Calculated properties

Formula	Symmetry	Functional	r2SCAN electron-phonon coupling strength
N2 Sn1 Y3	P6$_3$/mmc	linear response in r²SCAN	0.27
C3 Sc2 V2	C2/m	linear response in r²SCAN	0.35
ZrPd2Be3	P6/mmm	linear response in r²SCAN	1.35